According to r²SCAN, harmonic, Co3Ni8 in C2/m has a highest lattice vibrational frequency from the r2SCAN meta-GGA of 299 1/cm, a lowest r2SCAN phonon frequency at zone-boundary points q = G/2 (negative if imaginary) of 60 1/cm, an upper edge divided by lower edge of the lowest-frequency gap in the r2SCAN phonon spectrum (set to 1 without a gap) of 1 and a volumetric heat capacity at 298 K in the harmonic approximation (r2SCAN) of 3.581 MJ/(m³·K).
At the r²SCAN, harmonic level, Sc4O5 in I4/m shows a highest lattice vibrational frequency from the r2SCAN meta-GGA of 491 1/cm, a lowest r2SCAN phonon frequency at zone-boundary points q = G/2 (negative if imaginary) of 131 1/cm, an upper edge divided by lower edge of the lowest-frequency gap in the r2SCAN phonon spectrum (set to 1 without a gap) of 1.08 and a volumetric heat capacity at 298 K in the harmonic approximation (r2SCAN) of 2.813 MJ/(m³·K).